DFT results

According to r2SCAN meta-GGA, MnFe4SiB2 [I4/mcm] (remark: without LO-TO splitting) has a top optical phonon of 593 cm⁻¹. According to r2SCAN meta-GGA, Nb₆VSn [Pm3̄] has an electrons per atom (filled shells, Sn 5p) of 2.9 and a band centre from the Fermi level (filled shells, Sn 5p) of -3.32 eV. At the r²SCAN+rVV10 level, BaGdCl₅ [C2/c] shows a band centre from the valence band top (filled shells, Cl 3p) of -1.78 eV. At the r2SCAN meta-GGA level, NbMoZn₄ [F4̄3m] shows an interband ε2 (0.5 eV) of 50, an interband ε2 (0.75 eV) of 31, an interband ε2 (1 eV) of 30, an interband ε2 (1.25 eV) of 30, an interband ε2 (1.5 eV) of 29 and an interband ε2 (2 eV) of 27. According to r2SCAN meta-GGA, CmAtO₅ [C2/c] has a plasma frequency of 0.53 eV, a rms Fermi velocity of 2.28 ×10⁵ m/s, a resistivity times mean free path of 602 ×10⁻¹⁶ Ω m², a lowest plasma frequency of 0.18 eV, a highest plasma frequency of 0.87 eV and a resistivity times mean free path along best axis of 253 ×10⁻¹⁶ Ω m². At the r²SCAN with HSE06 band edges level, Sn-site Al (AlSn) in In₄Sn₃O₁₂ [P1] (at (0.4, 0.69, 0.86), Wyckoff 1a) shows a transition level below conduction band (+3/+2) of 2.19 eV, a transition level above valence band (+2/+1) of 0.99 eV, a transition level below conduction band (+2/+1) of 1.76 eV, a transition level above valence band (0/-1) of 1.39 eV and a transition level below conduction band (0/-1) of 1.36 eV. At the r²SCAN+U level, Sr₃Cr₂O₈ [P1] shows a Curie temperature of 21 K, a mean field temperature of 38 K, a Curie Weiss temperature of 38 K, a magnon bandwidth of 35 meV, a spin wave stiffness of 47 meV Å² and an exchange stiffness of 0.21 pJ/m. According to r²SCAN + SOC, C₁₀H₁₂O₄ [P1̄] has a valence spin splitting of 0.00 meV, a valence spin splitting coefficient α of 0.00 eV Å, a conduction spin splitting of 0.00 meV and a conduction spin splitting coefficient α of 0.00 eV Å.